DFT results

When a neutral vacancy on the Y sublattice in YScIn₂N₄ (yttrium scandium indium nitride) [Cmmm] (32-atom supercell, elemental reference states) is calculated with GGA-PBEsol, the defect formation energy is 8.56 eV.
We ran r²SCAN on Ti5Ga3S [P63/mcm] and found that its NN Ti–S separation is 2.39 Å and its NN Ti–Ga separation is 2.66 Å.